Calculations on ZrS (P63/mmc) with r²SCAN yield a mean net atomic charge of Zr from Bader analysis of 1.53 e and a mean net atomic charge of S from Bader analysis of -1.53 e.